Computed values

Crystal & Space group & Case & Theory & Remark & Result \\
\hline
monoclinic La$_5$Ni$_2$Cu$_5$ & No. 12 & (10-2) slab, spin-paired calculation & r²SCAN & - & work function φ 2.91 eV \\
orthorhombic HgCdZnS$_3$ & No. 44 & temperature: 300 & Boltzmann equation in PET-MAD, on a structure that the potential relaxed and DFT didn't & - & average lattice thermal conductivity at room temperature from the Boltzmann transport equation with a machine-learned potential 1.39 W/(m·K); largest principal value of the lattice thermal conductivity tensor at room temperature (machine learning interatomic potential, phonon BTE) 1.79 W/(m·K); lattice contribution to the thermal conductivity at room temperature, minimized over direction (Boltzmann equation, ML interatomic potential) 0.61 W/(m·K); MLIP-based Boltzmann-transport lattice thermal conductivity anisotropy (highest/lowest direction) at room temperature 2.94; mean phonon thermal conductivity κ$_{ph}$ at room temperature for isotopically pure material (Boltzmann transport, machine-learned force field) 1.42 W/(m·K); average phonon broadening relative to mode frequency at room temperature from the BTE with a machine-learning force field 3.85 % \\
monoclinic CaCoP$_4$O$_{12}$ & No. 15 & absolute temperature 300 K & r²SCAN+U & - & cubic-to-harmonic force ratio in percent at classical thermal displacements 13 \\
tetragonal gadolinium orthovanadate (GdVO$_4$) & No. 125 & absolute temperature 600 K & r²SCAN & - & phonon thermal conductivity in the a direction inside one 100 nm grain 3.0 W/(m·K); grain-interior phonon thermal conductivity parallel to b at 100 nm grain size 3.0 W/(m·K); c-axis κ$_{ph}$ within one 100 nm crystallite 3.0 W/(m·K) \\
tetragonal Fe$_3$CoPtNi & No. 99 & (110) slab, t$_{film}$ = 5.6 Å & PBEsol & - & DOS near E$_F$ (about ±0.2 eV) 0.905 states/eV per atom; largest local magnetic moment (spin contribution) 3.040 Bohr magnetons \\
monoclinic Sr$_2$AcSbO$_6$ & No. 14 & - & r²SCAN & - & actinium 6d occupation number per atom 1.2; occupied Ac 6d band centre relative to the VBM -2.22 eV; actinium 5f occupation number per atom 0.5; occupied Ac 5f band centre relative to the VBM -1.57 eV; antimony 5s occupation number per atom 0.7; occupied Sb 5s band centre relative to the VBM -6.96 eV \\
hexagonal LaNbB$_4$ & No. 191 & - & r²SCAN & - & colour parameter L* 78; redness (a*) 2; CIELAB b* (+ yellow, − blue) -3; colour coordinate C* (CIELAB) 3 \\
monoclinic InSbTeSSe & No. 6 & - & rVV10 & doubtful: the cell and its end members may not have kept one structure & formation energy referenced to the P21/m phases of InSbS$_2$Se and InSbTe$_2$Se 55.04 meV atom⁻¹ \\